Crystal & Space group & Functional & Result \\
\hline
Zn3STe2 & I212121 & PET-OMat-S (machine-learned potential) & conventional cell volume 568.5 Å³; number of atoms in the cell 24; volume per atom 23.69 Å³ \\
orthorhombic Lu2SSe2 & Imm2 & DFT-HSE06 & conventional cell volume 270.2 Å³; number of formula units Z 2; volume per atom 27.02 Å³ \\
rhombohedral MgSbSe3 & R-3 & rev-vdW-DF2 & conventional cell volume (hexagonal axes) 797.6 Å³; number of atoms in the cell 30 \\
orthorhombic AgNCO & Cmcm & r²SCAN+D3(BJ) & conventional cell volume 234.7 Å³; number of atoms in the cell 16 \\
triclinic ZrHfBr2Cl6 & P1 & PBE+D3(BJ) & conventional cell volume 287.7 Å³; number of atoms in the cell 10; volume per atom 28.77 Å³ \\
LiLa4GaO8 & Cmmm & DFT-HSE06 & conventional cell volume (28 atoms) 367.4 Å³ \\
KScSe2 & R-3m & DFT-PBE & conventional cell volume (hexagonal axes, Z = 3) 318.6 Å³; volume per atom 26.55 Å³ \\
cubic sodium & Im-3m & DFT (LDA) & conventional cell volume (2 atoms) 65.91 Å³; volume per atom 32.96 Å³ \\
monoclinic cadmium stannate & C2/m & r²SCANh & conventional cell volume (Z = 2) 185.2 Å³; volume per atom 13.23 Å³ \\
GeS & R3m & MACE-MPA-0 (machine-learned potential) & conventional cell volume (hexagonal axes) 126.0 Å³; number of formula units Z 3 \\
V3Co3GaGe2 & P-62m & DFT-r2SCAN & conventional cell volume 117.3 Å³; number of atoms in the cell 9 \\
trigonal Al10NbW & P312 & DFT-PBEsol & conventional cell volume 187.2 Å³; number of atoms in the cell 12 \\
SmNbN2 & Pnma & DFT-r2SCAN & conventional cell volume 210.6 Å³; number of atoms in the cell 16 \\
tetragonal NiMoSrP2 & I-4m2 & DFT-r2SCAN & conventional cell volume (Z = 2) 185.9 Å³ \\
Li2Ge2TaNbO10 & P21/m & DFT-PBE & conventional cell volume 403.7 Å³; number of atoms in the cell 32; volume per atom 12.61 Å³ \\
cubic SnFeMnNb & F-43m & SCAN & conventional cell volume 226.3 Å³; number of formula units Z 4 \\
CsCl-type ZrRh & - & DFT-HSE06 & conventional cell volume 34.97 Å³; number of formula units Z 1; volume per atom 17.48 Å³ \\
rhombohedral CaSrNH & R3m & DFT-r2SCAN & conventional cell volume (hexagonal axes, 12 atoms) 214.0 Å³ \\
monoclinic NiPt2Mg8 & C2/m & DFT-r2SCAN & conventional cell volume 396.1 Å³; number of formula units Z 2 \\
tetragonal Rh5Hf2MgB2 & P4/mbm & DFT-PBE & conventional cell volume 276.0 Å³; number of atoms in the cell 20 \\
orthorhombic Al4CuNiIr2 & Cmmm & DFT-HSE06 & conventional cell volume (16 atoms) 206.7 Å³ \\
monoclinic Ga8Te5S3 & Pm & rev-vdW-DF2 & conventional cell volume 440.2 Å³; number of formula units Z 1; volume per atom 27.52 Å³ \\
orthorhombic Ag3LaSi2 & Cmmm & DFT-r2SCAN & conventional cell volume 232.6 Å³; number of atoms in the cell 12; volume per atom 19.38 Å³ \\
cubic V2Ga3La3O12 & Ia-3d & DFT-r2SCAN & conventional cell volume 2053 Å³; number of formula units Z 8 \\